Simulation summary

| formula | space group | theory | result |
|---|---|---|---|
| monoclinic Cu11Co | C2/m, no. 12 | SevenNet-0 (machine-learned potential) | unit cell volume (Z = 2) 282.2 Å³; volume per atom 11.76 Å³ |
| orthorhombic Ag3RhLa4 | Pmm2, no. 25 | r2SCAN | unit cell volume 221.0 Å³; number of formula units Z 1 |
| InGa3Sb3As | Amm2 | PBE+D3(BJ) | unit cell volume 465.9 Å³; number of formula units Z 2; volume per atom 29.12 Å³ |
| monoclinic ReMo2KTe3 | P21/m, no. 11 | r2SCAN+rVV10 | unit cell volume (14 atoms) 363.6 Å³ |
| cubic InZrAg2 | Fm-3m, no. 225 | r2SCAN | unit cell volume (16 atoms) 308.6 Å³ |
| trigonal TiLiCsF6 | P312, no. 149 | PBEsol | unit cell volume 154.6 Å³; number of formula units Z 1 |
| Cs2SrHgCl6 | Fm-3m | r2SCAN | unit cell volume 1328 Å³; number of atoms in the cell 40 |
| tetragonal CsBr2F | P4/mmm, no. 123 | PET-MAD-S 1.6 (machine-learned potential) | unit cell volume 134.5 Å³; number of atoms in the cell 4; volume per atom 33.64 Å³ |